First-principles data

## Ag5Zn8 [I-43m]
DFT (r2SCAN) results
shear modulus: 53.3 GPa
Young's modulus: 136 GPa
Poisson ratio: 0.28
density: 8.80 g/cm³
hydrostatic bulk modulus: 103 GPa
universal anisotropy index: 0.01

## C6H8Cl2N2Pd [P2/c], +2% biaxial strain in the (010) plane, other dimensions held
rVV10 results
remark: doubtful
hole mass (harmonic mean over directions): 1.225 m_e

## hexagonal cadmium sulfide (11-20)/B1 holmium nitride (100)
r2SCAN+rVV10 results
work of separation: 0.75 J/m²
shortest distance across: 2.45 Å
interface dipole: 1.71 eV

## N4 Ta2 Y1 [#63]
DFT (r2SCAN) results
unscreened plasma energy of free electrons: 2.81 eV
least unscreened plasma energy over polarisations: 1.40 eV
lowest plasmon: 15.37 eV
sunlight absorbed by an opaque piece: 65 %
daylight through a 10 nm film: 53 %
width of hyperbolic range: 0.59 eV

## PdPt3Sb8 [R-3]
DFT (r2SCAN) results
energy of formation: -0.48 eV/atom

## Al4 Cu2 Nb1 W1 [#21], P-4m2 ordered phase
DFT-PBEsol results
density of states within about 0.4 eV of the Fermi level: 0.613 states/eV per atom
energy relative to the C2 order: 6.617 meV/atom

## Be1 F4 K2(0 0 1) surface [#62], K-terminated, with 2 F beneath, from the bulk band edges
hybrid DFT (HSE06) results
surface ionization energy: 8.39 eV

## Al1 Cu1 Ga1 O4 [#91], temp. 300 K
DFT (r2SCAN) results
median free path (heat carriers): 120 nm
median speed (heat carriers): 4.3 km/s
median lifetime (heat carriers): 24 ps

## P1 S1 Y1 [#62], sulfur vacancy (V_{S}), on the 4c site with fractional coordinates (0.49, 0.25, 0.69)
DD-RSH-CAM results
remark: further charges may be stable
transition level above valence band (+2/+1): 0.74 eV
transition level below conduction band (+2/+1): 0.13 eV

## P31c Si3N4(10-10) on P-4m2 Si3Ge(112) [diamond structure (110)]
r2SCAN+rVV10 results
work of separation: 2.61 J/m²
shortest distance across: 1.72 Å
interface dipole: -0.435 eV

## CoGaGe2 [Cmcm]
DFT (r2SCAN) results
interband ε2 (3 eV): 30
interband ε2 (5 eV): 13

## ordered Zr₀.₅Ti₀.₅B₂ [#191]
DFT (r2SCAN) results
plasma frequency: 4.08 eV
rms Fermi velocity: 7.44 ×10⁵ m/s
resistivity times mean free path: 23.1 ×10⁻¹⁶ Ω m²
lowest plasma frequency: 3.77 eV
highest plasma frequency: 4.23 eV
resistivity times mean free path along best axis: 21.0 ×10⁻¹⁶ Ω m²